First-principles data

[GGA-PBEsol] Fe1 Ni1 Rh2 (P-6m2) (remark: doubtful): unit cell volume = 48.03 Å³, number of atoms in the cell = 4, volume per atom = 12.01 Å³
[r²SCAN] HgTeO3 (P-1): unit cell volume (20 atoms) = 318.0 Å³
[LDA] Cs2 Hg2 S5 Sb2 Se1 (Cm): unit cell volume = 671.3 Å³, number of formula units Z = 2, volume per atom = 27.97 Å³
[GGA-PBEsol] Ba1 F6 Lu1 Rb1 (P-6): unit cell volume (9 atoms) = 135.0 Å³